DFT results

crystal	symmetry	system	method	result
liberite (lithium beryllium silicate)	-	n-type carriers	HSE06 with spin–orbit coupling	S at carrier concentration 1e+18 cm⁻³ and T = 300 K -419 uV/K; S at carrier concentration 1e+19 cm⁻³ and T = 300 K -227 uV/K; S at carrier concentration 1e+20 cm⁻³ and T = 300 K -76 uV/K
A-type Pr2O3	P-3m1	electrons	r2SCAN with spin–orbit coupling	S at carrier concentration 1e+18 cm⁻³ and T = 300 K -523 uV/K; S at carrier concentration 1e+19 cm⁻³ and T = 300 K -327 uV/K; S at carrier concentration 1e+20 cm⁻³ and T = 300 K -147 uV/K; S at carrier concentration 1e+21 cm⁻³ and T = 300 K -47 uV/K
trigonal LaO6PdSb	P312	n-type carriers	r2SCAN with spin–orbit coupling	S at carrier concentration 1e+18 cm⁻³ and T = 300 K -667 uV/K; S at carrier concentration 1e+19 cm⁻³ and T = 300 K -470 uV/K; S at carrier concentration 1e+20 cm⁻³ and T = 300 K -278 uV/K; S at carrier concentration 1e+21 cm⁻³ and T = 300 K -121 uV/K
tetragonal Ag2KS4Sb	I-42m	p-type conduction	HSE06 with spin–orbit coupling	S at carrier concentration 1e+18 cm⁻³ and T = 300 K 422 uV/K; S at carrier concentration 1e+19 cm⁻³ and T = 300 K 230 uV/K; S at carrier concentration 1e+20 cm⁻³ and T = 300 K 79 uV/K; S at carrier concentration 1e+21 cm⁻³ and T = 300 K 50 uV/K
tetragonal Al3CuP2Se2	P-4m2	n-type carriers	HSE06 with spin–orbit coupling	S at carrier concentration 1e+18 cm⁻³ and T = 300 K -465 uV/K; S at carrier concentration 1e+19 cm⁻³ and T = 300 K -269 uV/K; S at carrier concentration 1e+20 cm⁻³ and T = 300 K -103 uV/K; S at carrier concentration 1e+21 cm⁻³ and T = 300 K -28 uV/K
orthorhombic IrLuSi	Pnma	n-type carriers	HSE06 with spin–orbit coupling	S at carrier concentration 1e+18 cm⁻³ and T = 300 K -8 uV/K; S at carrier concentration 1e+19 cm⁻³ and T = 300 K -9 uV/K; S at carrier concentration 1e+20 cm⁻³ and T = 300 K -9 uV/K; S at carrier concentration 1e+21 cm⁻³ and T = 300 K -10 uV/K
trigonal Bi2S6Sr5Te2	P-3m1	n-type carriers	HSE06 with spin–orbit coupling	S at carrier concentration 1e+18 cm⁻³ and T = 300 K -298 uV/K; S at carrier concentration 1e+19 cm⁻³ and T = 300 K -106 uV/K; S at carrier concentration 1e+20 cm⁻³ and T = 300 K -35 uV/K
Bi3SbO7	P-1	holes	r2SCAN with spin–orbit coupling	S at carrier concentration 1e+18 cm⁻³ and T = 300 K 689 uV/K; S at carrier concentration 1e+19 cm⁻³ and T = 300 K 491 uV/K; S at carrier concentration 1e+20 cm⁻³ and T = 300 K 294 uV/K; S at carrier concentration 1e+21 cm⁻³ and T = 300 K 106 uV/K